According to r²SCAN, orthorhombic ZnV<sub>2</sub>O<sub>6</sub> (Amm2) has a mean Bader charge (Zn) of 1.46 e, a mean Bader charge (V) of 2.30 e and a mean Bader charge (O) of -1.01 e. At the HISS level, CuO (F-43m) (-1.2% uniaxial strain along [110]) (remark: doubtful: the cells may differ in a second way, such as a distortion that only some of them made, so their differences needn't come from the stated change) shows a lowest optical phonon at the zone centre (negative if imaginary) of -122.6 cm⁻¹. At the r²SCAN level, orthorhombic SrLaGa<sub>4</sub> (Immm) shows a quadrupole coupling size (La) of 18.8 MHz, a highest NQR line (La) of 4.03 MHz, a field gradient Vzz (Ga) of 2.29 ×10²¹ V/m², a field gradient's asymmetry (Ga) of 0.26, a quadrupole coupling size (Ga) of 9.47 MHz and a highest NQR line (Ga) of 4.79 MHz. According to HSE, trigonal Ac<sub>2</sub>ONF (P3m1) has a calculated least direct gap of 3.44 eV, a calculated band gap with spin-orbit coupling of 2.67 eV and a calculated least direct gap with spin-orbit coupling of 3.42 eV. According to PBEsol, with the gap widened to HSE06's, cubic Cd<sub>4</sub>OS<sub>3</sub> (P-43m) has an electronic permittivity with the gap widened to HSE06's of 5.7 and a static permittivity with the gap widened to HSE06's of 10.5. At the WC level, monoclinic Ag<sub>4</sub>AuSn (C2/m) shows a volume of 18.1 Å³ per atom. According to r2SCAN+rVV10, tetragonal ordered Cs<sub>0.5</sub>Rb<sub>0.5</sub>CaBi (P4mm) has an energy above hull of 3 meV/atom, a cohesive energy of 2.76 eV/atom, a density of 4.58 g/cm³ and a formation energy with spin-orbit coupling of -0.882 eV/atom. According to GFN1-xTB (tight binding), rhombohedral ordered Sn<sub>0.5</sub>Ge<sub>2.5</sub>C (R3m) has a lowest optical phonon at the zone centre (negative if imaginary) of 34.68 cm⁻¹. According to r²SCAN, tetragonal LaNiAl<sub>6</sub> (P4/mmm) has an electrons per atom (filled shells, La 5d) of 2.3, a band centre from the Fermi level (filled shells, La 5d) of -2.49 eV, an electrons per atom (filled shells, La 4f) of 0.2, a band centre from the Fermi level (filled shells, La 4f) of -1.48 eV, an electrons per atom (filled shells, Ni 3d) of 8.9 and a band centre from the Fermi level (filled shells, Ni 3d) of -2.47 eV. At the r²SCAN level, CoC4N6 (Pnnm) shows a hole mass (along c) of 2.9 m_e, a hole mass (along a) of 11 m_e and a hole mass (along b) of 12 m_e. At the r²SCAN level, Pd5Zn2As (Pbam) shows a formation energy of -0.48 eV per atom. According to HSE, trigonal MgInMoF<sub>6</sub> (P-31c) has a sizes of the largest moments within atomic spheres (Mo) of 1.76 μB. At the r²SCAN level, rhombohedral PtBe<sub>3</sub>Al<sub>2</sub> (R3m) shows a bulk modulus of 146 GPa. At the r²SCAN level, orthorhombic BaAuInGa<sub>2</sub> (Imm2) shows a states at Fermi level with spin-orbit coupling of 0.40 per eV per atom. According to optB88-vdW, tetragonal WMoSn (I4/mmm) (-1% biaxial strain parallel to (001)) has a density of states within about 0.2 eV of the Fermi level of 0.334 states/eV per atom. According to r²SCAN, LaPd9Zn3 (C2/m) has a resistivity times mean free path along worst axis of 23.8 ×10⁻¹⁶ Ω m². At the r2SCAN+rVV10 level, an excess electron self-trapped as a small polaron in monoclinic Rb<sub>3</sub>Tl<sub>2</sub>I<sub>5</sub> (C2/m) shows a trapping energy of 0.31 eV, a level below conduction band of 1.23 eV and a distortion energy of 0.92 eV. At the SevenNet-0 (machine-learned potential) level, cubic Mg<sub>2</sub>Sc<sub>6</sub>CO (Fm-3m) shows a longitudinal speed of sound in a polycrystal of 6.847 km/s, a transverse speed of sound in a polycrystal of 3.137 km/s and an elastic Debye temperature of 398.7 K. At the HSE level, orthorhombic Mg<sub>2</sub>ZnSnF<sub>8</sub> (Cmmm) shows an electronic permittivity of 2.43, a refractive index of 1.56, a birefringence of 0.061, a reflectance below the gap of 0.048 and an electronic polarisability of 11.9 Å³ per formula unit. At the r2SCAN+rVV10 level, orthorhombic TaNiS<sub>5</sub> (Cmcm) shows a shear modulus of 20.9 GPa, a Young's modulus of 54.5 GPa, a Poisson ratio of 0.30, a density of 5.13 g/cm³, a hydrostatic bulk modulus of 34.0 GPa and a universal anisotropy index of 8.5. According to HSE, tetragonal SrHg<sub>2</sub>Si<sub>2</sub> (I4/mmm) has a formation energy of -0.04 eV per atom. According to HSE, orthorhombic CdBe<sub>3</sub>Te<sub>4</sub> (Pmn2<sub>1</sub>) has a formation energy of -0.49 eV per atom. At the HSE06 + spin-orbit coupling level, negative charge carriers (e⁻) in tetragonal ThSiS (I4/mmm) shows a Seebeck coefficient at 900 K (doping 1e+18 per cm³) of 55 μV/K, a Seebeck coefficient at 900 K (doping 1e+19 per cm³) of 55 μV/K and a Seebeck coefficient at 900 K (doping 1e+20 per cm³) of 50 μV/K. At the r2SCAN+rVV10 with HSE06 band edges level, a magnesium vacancy defect in MgCu2SiTe4 (#121) (remark: further charges may be stable) shows a transition level above valence band (-1/-2) of 0.38 eV and a transition level below conduction band (-1/-2) of 1.18 eV. At the r²SCAN level, monoclinic CdP<sub>2</sub>O<sub>6</sub> (C2/c) (temp. 300 K) shows a median speed (heat carriers) of 2.2 km/s. According to HSE, a substitutional sulfur impurity at the oxygen site (SO) in melt-quenched amorphous In<sub>0.4</sub>O<sub>0.6</sub> (remark: this method failed its lab check; a learned potential made the glass; often metastable) has a standard deviation over sites of the transition level above valence band (+2/+1) of 0.31 eV. According to r2SCAN with HSE06 band edges, a substitutional nitrogen impurity at the oxygen site (NO) in orthorhombic KNa<sub>2</sub>BO<sub>3</sub> (Pmmn) (Wyckoff position 4f (0.54, 0.25, 0.66)) has a zero phonon line (hole capture at charge -1) of 3.16 eV, a relaxation energy (hole capture at charge -1) of 1.04 eV, a mean phonon energy (hole capture at charge -1) of 89 meV, a lower bound on the Huang Rhys factor (hole capture at charge -1) of 11.7, a classical barrier to nonradiative capture (hole capture at charge -1) of 1.08 eV and an emission peak if radiative (hole capture at charge -1) of 2.12 eV. According to r2SCAN+rVV10, monoclinic C<sub>9</sub>H<sub>11</sub>ClN<sub>6</sub>O<sub>2</sub> (P2<sub>1</sub>) has a field gradient Vzz (Cl) of 34.0 ×10²¹ V/m², a field gradient's asymmetry (Cl) of 0.02, a quadrupole coupling size (Cl) of 67.1 MHz and a highest NQR line (Cl) of 33.6 MHz. According to r²SCAN, a dilute Al dopant in hexagonal Mo<sub>15</sub>S<sub>19</sub> (P6<sub>3</sub>/m) (remark: it replaces S; with a chemical potential of -1.47 eV for the replaced atom) has a heat of solution from its element of -0.02 eV. According to PET-MAD-S 1.6 (machine-learned potential), tetragonal HfPbO<sub>4</sub> (I4<sub>1</sub>md) has a highest zone-centre vibration of the computed cell of 758.1 cm⁻¹. According to r2SCAN+rVV10, tetragonal SrBi<sub>2</sub>Cu<sub>2</sub>O<sub>4</sub>Se<sub>2</sub> (I4/mmm) has a states at the Fermi level per eV per atom of its element (Sr 4d) of 0.053, a states at the Fermi level per eV per atom of its element (Bi 6s) of 0.11, a states at the Fermi level per eV per atom of its element (Bi 6p) of 0.053, a states at the Fermi level per eV per atom of its element (Cu 3d) of 0.57, a states at the Fermi level per eV per atom of its element (O 2p) of 0.58 and a states at the Fermi level per eV per atom of its element (Se 4p) of 1.02. According to r²SCAN, monoclinic ZrCu<sub>3</sub>Si<sub>2</sub> (C2/m) has a nearest neighbours (Si–Si) of 2.25 Å, a nearest neighbours (Cu–Si) of 2.27 Å and a nearest neighbours (Zr–Si) of 2.79 Å.